Crystal, Symmetry, System, Theory, Remark, Result, experiment
P63/mmc InSe(0001) on Pnma Sr2Si(100), -, -, r2SCAN+rVV10, -, work per unit area to separate the interface into two free surfaces 0.58 J m-2; shortest nearest-neighbor distance across the interface 3.10 Å; interface dipole barrier 1.93 eV, -
RhO(OH), Pmn21, at 600 K, DFT (r2SCAN), -, force from third-order IFCs as % of that from second-order IFCs at classical thermal displacements 20; 4ph percentage of the scattering rate of heat-carrying modes 14; percentage of lattice thermal conductivity from wave-like tunnelling 1, -
Y2EuSi3O10, "P-1, no. 2", -, DFT (r2SCAN), -, energy above the hull (EAH) 0.0 meV atom⁻¹; cohesive energy Ec 6.72 eV/atom; theoretical density 4.64 g/cc, -
RbLiS, P4/nmm, -, DFT (r2SCAN), -, magnitude of CQ(Li) 0.094 MHz; highest NQR transition frequency for Li 0.047 MHz; Vzz(S) 0.58 ×10²¹ V/m²; asymmetry parameter η of the S EFG tensor 0.00; magnitude of CQ(S) 0.968 MHz; highest NQR transition frequency for S 0.484 MHz, -
CuCaAsO4, "Imma, no. 74", electrons as charge carriers, HSE06+SOC, -, absolute Seebeck coefficient S(T = 600 K) at doping level N = 1e+18 cm⁻³ -536 uV/K; absolute Seebeck coefficient S(T = 600 K) at doping level N = 1e+19 cm⁻³ -340 uV/K; absolute Seebeck coefficient S(T = 600 K) at doping level N = 1e+20 cm⁻³ -157 uV/K; absolute Seebeck coefficient S(T = 600 K) at doping level N = 1e+21 cm⁻³ -44 uV/K, -
BaAu2SnS4, C2221, "F on S's site, site 8c at 0.22 0.32 0.01, in the growth that favours it most", r2SCAN+rVV10 with HSE06 band edges, further charges may be stable, formation energy for EF in the middle of the band gap 2.23 eV, -
rock-salt SrO, "Fm-3m, no. 225", -, r2SCAN+D3, "of the electrons alone, at long wavelengths", optical index n 1.88; optical anisotropy Δn 0.000, "refractive index = 1.87 (rock-salt, at 589 nm)"
ordered CdSi0.25Ge0.75N2, "P-4, no. 81", -, PET-OMAD-S (machine-learned potential), -, lowest optical-branch frequency at the BZ center (negative for an imaginary mode) 87.47 cm-1, -
ordered CdSe0.5Te0.5, "P-4m2, no. 115", +3% [100] uniaxial strain, Stillinger-Weber (force field), -, average volume per atom 31.1 Å^3/atom, -
Fe4HfSb, "F-43m, no. 216", -, DFT (r2SCAN), -, magnitude of the Hf spin magnetic moment with spin-orbit coupling 0.62 μ_B; magnitude of the Fe spin magnetic moment with spin-orbit coupling 2.64 μ_B; net spin magnetic moment including spin–orbit interaction 9.05 μB per formula unit, -
BiPd12Mg3, "P4/mmm, no. 123", -, DFT (r2SCAN), -, average interband ε₂ between 800 and 2500 nm 48, -
MnBaSe3, "C2/c, no. 15", -, r2SCAN+DMFT at 600 K, -, share of the density of states projected onto magnetic ions at the poorer gap edge in dynamical mean-field theory (0 if there is no gap or a wide band sets it) 3 %, -
YLa4S7, "Cm, no. 8", -, r2SCAN+rVV10, -, orbital-resolved DOS at EF for La 5d (eV⁻¹ per La atom) 0.27; orbital-resolved DOS at EF for La 4f (eV⁻¹ per La atom) 0.046; orbital-resolved DOS at EF for Y 4d (eV⁻¹ per Y atom) 0.25; orbital-resolved DOS at EF for S 3p (eV⁻¹ per S atom) 0.016, -
α-BeSO4, -, -, DFT (r2SCAN), -, self-trapping energy of a metal- or metalloid-centered electron polaron 0.00 eV, -
ordered Zn1.5Cd0.5OS, "C2, no. 5", "biaxial ε∥ = +2%, (001) plane", DFT (PBEsol), -, lowest optical-branch frequency at the BZ center (negative for an imaginary mode) 77.93 cm-1, -
Rb2Si2S5, "C2/c, no. 15", -, r2SCAN+rVV10 shifted to the HSE06 gap, -, static index of refraction (electronic only) 1.98; high-frequency dielectric constant ε∞ 3.93; real refractive index (589 nm) 2.04; optical anisotropy Δn in the long-wavelength limit 0.013; refractive-index anisotropy at 589 nm 0.015; Abbe's number 24, -
ordered K0.5Na0.5C, "Pnma, no. 62", -, r2SCAN shifted to the HSE06 gap, -, static index of refraction (electronic only) 1.67; high-frequency dielectric constant ε∞ 2.79; real refractive index (589 nm) 1.70; optical anisotropy Δn in the long-wavelength limit 0.217; refractive-index anisotropy at 589 nm 0.239; Abbe's number 31, -
MoO2Br2, "Cc, no. 9", -, r2SCAN and r2SCAN+rVV10, -, maximum Pockels coefficient r_max 15.4 pm/V; largest product of the cubed refractive index and the Pockels coefficient 189 pm/V; largest electro-optic n³r normalised to the permittivity along the field 22.1 pm/V, -
scheelite-type VYO4, "I41/a, no. 88", -, OFR2, -, calculated lowest direct bandgap 2.977 eV, VYO4 (I41/amd): band gap = 3.8 eV
PbTiO3(100) [P4mm] grown on BiSe2(100) [C2/m], -, -, r2SCAN+rVV10, -, work per unit area to separate the interface into two free surfaces 0.78 J m-2; shortest nearest-neighbor distance across the interface 2.24 Å; interface dipole barrier -0.84 eV, -
V2Co2BaO8, "I41/acd, no. 142", temperature: 300 K, r2SCAN+U, -, ω at 50% κph accumulation (100 nm grains) 59 cm-1; ω at 90% κph accumulation (100 nm grains) 241 cm-1, -
HfScAs, "P4/nmm, no. 129", fixed ScHfSb cell, hybrid DFT (HSE06), -, N(E) within ~0.2 eV of EF 0.576 states/eV per atom, -
Cs4Ag2PBi, "Amm2, no. 38", -, DFT (r2SCAN), -, calculated bandgap energy 1.30 eV, -
In3Ir2TiZr2, "Amm2, no. 38", -, DFT (r2SCAN), -, bulk modulus K 139 GPa, -